* C31H19N3 (Cc): rVV10 volume of the unit cell (212 atoms) 2110 Å³, volume per atom 9.955 Å³
* PbSi2CGe2 (P3m1): GGA-PBEsol volume of the unit cell (6 atoms) 109.0 Å³
* Mg6Ge2C3 (C2/m): HSE06 hybrid DFT volume of the unit cell (Z = 2) 406.1 Å³
* zhangpeishanite (barium fluorochloride): r2SCAN meta-GGA volume of the unit cell (Z = 2) 140.5 Å³, volume per atom 23.42 Å³
* MoWO6 (P4/mmm): GGA-PBE volume of the unit cell 111.6 Å³, number of atoms in the cell 8
* Mg4ZnS4Te (Cm): MACE-MPA-0 (machine-learned potential) volume of the unit cell (20 atoms) 490.5 Å³
* Sc2GeTe4 (R-3m): r2SCAN meta-GGA volume of the unit cell (hexagonal axes, Z = 3) 631.1 Å³
* Ag4Ge2S2Te3Se (P1): PET-OMat-S (machine-learned potential) volume of the unit cell 333.5 Å³, number of formula units Z 1
* Ti3SiO8 (C2/m): rigid-ion Morse (force field) volume of the unit cell (24 atoms) 237.9 Å³
* LiMn3CuP3 (Pmn21): r2SCAN meta-GGA volume of the unit cell 266.4 Å³, number of formula units Z 2, volume per atom 16.65 Å³
* Al4P3As (R3m): r2SCAN meta-GGA volume of the unit cell (hexagonal axes) 505.3 Å³, number of formula units Z 3, volume per atom 21.06 Å³
* Zn3Bi2 (Pn-3m): DFT-LDA volume of the unit cell 259.0 Å³, number of atoms in the cell 10, volume per atom 25.90 Å³
* hafnium titanate (P2/c): r2SCAN meta-GGA volume of the unit cell (12 atoms) 125.6 Å³
* Ca2LaSb2 (P-3m1): r2SCAN+rVV10 volume of the unit cell (5 atoms) 170.0 Å³, volume per atom 34.01 Å³
* GeSnO4 (C2): GGA-PBEsol volume of the unit cell (24 atoms) 458.2 Å³, volume per atom 19.09 Å³
* GeAs2O7 (P2_1): r2SCAN meta-GGA volume of the unit cell 263.2 Å³, number of atoms in the cell 20
* Ge2SbAlSe5 (P3m1): rev-vdW-DF2 volume of the unit cell (Z = 1) 210.4 Å³, volume per atom 23.37 Å³
* BaFe2S4 (I4/m): MACE-MPA-0 (machine-learned potential) volume of the unit cell 289.3 Å³, number of atoms in the cell 14
* TiSi2O6 (C2/c): r2SCAN+rVV10 volume of the unit cell (Z = 4) 415.1 Å³
* Sn2TaSe4Te2 (P3m1): BEEF-vdW volume of the unit cell (9 atoms) 262.9 Å³
* BaPdGe3 (I4mm): r2SCAN meta-GGA volume of the unit cell (10 atoms) 218.0 Å³, volume per atom 21.80 Å³
* Li2SrTa2S7 (I4/mmm): r2SCAN meta-GGA volume of the unit cell 487.7 Å³, number of atoms in the cell 24
* Hf2ZrC3 (P-3m1): GGA-PBEsol volume of the unit cell 74.30 Å³, number of atoms in the cell 6
* UWN4 (P4/mmm): HSE06 hybrid DFT volume of the unit cell (6 atoms) 64.12 Å³, volume per atom 10.69 Å³